At the r2SCAN level, HgRuF6 (P-1) shows a magnetic moment per formula unit of 2.0 μB.
According to PBEsol, the Ta-Cr-Co-Pt compound TaCrCoPt (#10) (remark: doubtful; another spin order may be lower) has a net moment per formula unit of 0.54 μB.
According to PBE, BC8N (R3m) has a total spin moment per formula unit of 0.00 μB.
At the mBEEF level, Mn2CoGa (F-43m) shows a total spin moment of 8.01 μB/formula unit.
According to r2SCAN, MgPdSi (Pnma) has a net moment per formula unit of 0.00 μB.
At the r2SCAN+rVV10 level, Ag2BeSiSe2S2 (Pc) shows a total spin moment of 0.00 μB per formula unit.
According to r2SCAN+U+rVV10, Cs2FeCl4 (Imma) has a magnetic moment of 0.00 μB/formula unit.
At the r2SCAN level, the strontium mercury oxide SrHgO2 (#15) shows a net moment of 0.00 μB/formula unit.
At the r2SCAN level, BePO3F (#146) shows a magnetic moment of 0.00 μB/formula unit.
At the r2SCAN level, SrMg2 Laves phase shows a net magnetic moment of 0.00 μB per formula unit.
At the PBEsol level, ThIn (I41/amd) shows a net magnetic moment of 0.00 μB/formula unit.
According to r2SCAN+rVV10, the cesium barium tantalum oxide Cs5Ba4Ta4O16 (#65) has a magnetic moment of 0.00 μB/formula unit.